Simulation summary

CaAgGe in C2/m / r²SCAN / unit cell volume: 260.3 Å³ / number of formula units Z: 4
Mn$_3$Rh$_3$Sn$_2$ in #99 / PET-OMat-S (machine-learned potential) / volume of the conventional unit cell (Z = 1): 124.0 Å³
Cu$_2$CdSiS$_2$Te$_2$ in #5 / SevenNet-0 (machine-learned potential) / volume of the unit cell: 379.9 Å³ / number of formula units Z: 2
C$_{10}$H$_{12}$N$_2$O$_8$Te$_2$ in #2 / r2SCAN+D3(BJ) / volume of the conventional unit cell: 365.4 Å³ / number of atoms in the cell: 34
Nb$_4$ZnIn$_2$C$_2$ in #160 / r²SCAN / unit cell volume (hexagonal axes, Z = 3): 436.3 Å³
Y$_2$H$_2$Te$_3$Se in #6 / rVV10 / unit-cell volume: 227.0 Å³ / number of atoms in the cell: 8
NH$_4$ClO$_3$ in #160 / r2SCAN+D4 / unit cell volume (hexagonal axes, 27 atoms): 254.6 Å³
In3AlGa2P3Sb3 in P31c / PBEsol / cell volume V (Z = 2): 648.5 Å³
wurtzite AlSb / PET-MAD-S 1.6 (machine-learned potential) / cell volume (Z = 2): 118.2 Å³ / volume per atom: 29.55 Å³
Sc$_2$IrO$_6$ in #136 / r²SCAN / volume of the conventional unit cell: 210.1 Å³ / number of atoms in the cell: 18 / volume per atom: 11.67 Å³
1T-SnSe2 in P-3m1 / r2SCAN+rVV10+SOC / unit cell volume: 79.02 Å³ / number of atoms in the cell: 3 / volume per atom: 26.34 Å³
FeCoIn in P3m1 / PET-OMat-S (machine-learned potential) / unit cell volume: 84.77 Å³ / number of atoms in the cell: 6
Ag$_3$ZnAl$_3$ in #160 / r²SCAN / unit cell volume (hexagonal axes, 21 atoms): 359.5 Å³
ordered In$_{1.5}$Ga$_{0.5}$S$_3$ in #141 / r²SCAN / unit-cell volume (80 atoms): 1821 Å³
Tl$_4$BaSe$_7$ in #127 / r2SCAN+rVV10 / unit cell volume (24 atoms): 662.4 Å³ / volume per atom: 27.60 Å³
ordered FeGa$_{0.5}$Al$_{0.5}$ in #139 / r²SCAN / volume of the conventional unit cell: 101.3 Å³ / number of atoms in the cell: 8
La4AgAuGa4 in Cm / PBEsol / unit-cell volume: 483.3 Å³ / number of atoms in the cell: 20
Sc$_2$C in #166 / r²SCAN / volume of the unit cell (hexagonal axes, 9 atoms): 159.7 Å³ / volume per atom: 17.74 Å³
MgCu$_4$Tl in #216 / r2SCAN+SOC / cell volume V: 347.5 Å³ / number of atoms in the cell: 24
Ga$_3$Ge$_2$ in #127 / r²SCAN / cell volume (10 atoms): 193.1 Å³ / volume per atom: 19.31 Å³
CaZrSe3 in P6/mmm / r²SCAN / volume of the conventional unit cell: 340.5 Å³ / number of atoms in the cell: 10
GaSb in R-3m / r2SCAN+D4 / unit cell volume (hexagonal axes): 344.4 Å³ / number of atoms in the cell: 12
Cd$_3$SeTe$_2$ in #5 / PBEsol / cell volume V (12 atoms): 341.6 Å³
Ag$_3$In$_2$GaTe$_6$ in #5 / SevenNet-0 (machine-learned potential) / cell volume: 816.5 Å³ / number of atoms in the cell: 24
Au$_2$SnTe$_3$ in #36 / PBEsol / volume of the unit cell (Z = 4): 763.9 Å³
CsCl-type SbIn in #221 / PET-OMAD-S (machine-learned potential) / volume of the unit cell (Z = 1): 51.82 Å³
ZrSi3O8 in C2 / PBEsol / cell volume V: 427.4 Å³ / number of formula units Z: 2
FePt$_5$ in #65 / r²SCAN / cell volume (Z = 2): 178.8 Å³
PbO2 in Fm-3m / r²SCAN / cell volume V: 150.5 Å³ / number of formula units Z: 4
Cs$_4$PtH$_4$ in #47 / r2SCAN+rVV10 / volume of the conventional unit cell (Z = 1): 395.8 Å³
NaAg$_2$AlBr$_6$ in #225 / MS-B86bl / unit cell volume: 1221 Å³ / number of atoms in the cell: 40 / volume per atom: 30.51 Å³
Rb$_3$Ta$_2$AsS$_{11}$ in #9 / r²SCAN / unit cell volume: 1846 Å³ / number of atoms in the cell: 68 / volume per atom: 27.15 Å³